Calculated properties

- BaYInBr6 in P-31c: r2SCAN+rVV10 volume per atom 38.3 Å³/atom
- monoclinic CaAg2PdF6 in C2/m, no. 12: r2SCAN+SOC (remark: The undoped crystal's own electrons and holes change the coefficient by 10 μV/K or more up to 10¹⁸ per cm³ at 900 K, and the second set's often at heavier doping and lower temperature too. Those values hang on the gap, and on giving electrons and holes the same relaxation time. r2SCAN usually makes a gap too narrow. HSE06 gives these bands a gap of 3.35 eV; The holes are so heavy that they may hop rather than move in bands, which the calculation assumes) thermoelectric power of the undoped crystal along its lowest-resistivity direction at 900 K 841 uV/K, undoped Seebeck coefficient along the second-best conducting direction at 900 K -814 uV/K, 900 K undoped thermopower along the axis of third-highest σ 677 uV/K